C<sub>16</sub>H<sub>18</sub>O<sub>3</sub> (space group P2<sub>1</sub>, #4) / r2SCAN+rVV10 / Pugh's ratio B/G 1.85 / speed of longitudinal sound waves 4.21 km/s / transverse sound velocity 2.36 km/s / average elastic wave velocity v<sub>m</sub> 2.63 km/s / Debye temperature θ<sub>D</sub> 390 K / lower limit of lattice thermal conductivity 1.2 W m⁻¹ K⁻¹